{"compound": "RhO(OH)", "space_group": "#19", "method": "r²SCAN+rVV10", "magnetization M [μ_B/atom]": 0.00}
{"compound": "SrLuGaO4", "space_group": "#62", "method": "r²SCAN", "magnetization M [μ_B/atom]": 0.00}
{"compound": "LiNbO2F2", "space_group": "I-4m2", "method": "r²SCAN+rVV10", "magnetization M [μ_B/atom]": 0.00}
{"compound": "K6(B3O6)(N3)3", "space_group": "#155", "method": "r²SCAN", "magnetization M [μ_B/atom]": 0.00}
{"compound": "Fr3Ra2SbBr4", "space_group": "P-3m1", "method": "r²SCAN+rVV10", "magnetization M [μ_B/atom]": 0.00}
{"compound": "TlAcTe2", "space_group": "#194", "method": "r²SCAN+rVV10", "magnetization M [μ_B/atom]": 0.00}
{"compound": "KIr2As2", "space_group": "I4/mmm", "method": "r²SCAN", "magnetization M [μ_B/atom]": 0.00}
{"compound": "GdNi8BeSi4", "space_group": "I4/mcm", "method": "r²SCAN", "remark": "the magnetic order is undecided", "magnetization M [μ_B/atom]": 0.00}
{"compound": "Hg2SnS4", "space_group": "#82", "method": "r²SCAN", "magnetization M [μ_B/atom]": 0.00}
{"compound": "MgTe", "space_group": "#194", "method": "r²SCAN+rVV10", "magnetization M [μ_B/atom]": 0.00}
{"compound": "Li2IrSb", "space_group": "#216", "method": "r²SCAN", "magnetization M [μ_B/atom]": 0.00}
{"compound": "HgPt3O4", "space_group": "#65", "method": "r²SCAN", "magnetization M [μ_B/atom]": 0.00}
{"compound": "MnSnO4", "space_group": "#13", "method": "r²SCAN+U", "magnetization M [μ_B/atom]": 0.00}
{"compound": "Cs2HfF6", "space_group": "P63mc", "method": "r²SCAN", "magnetization M [μ_B/atom]": 0.00}
{"compound": "Th2PuAl2", "space_group": "#127", "method": "PBE", "magnetization M [μ_B/atom]": 0.00}
{"compound": "PdSe2", "space_group": "P21/c", "method": "r²SCAN+rVV10", "magnetization M [μ_B/atom]": 0.00}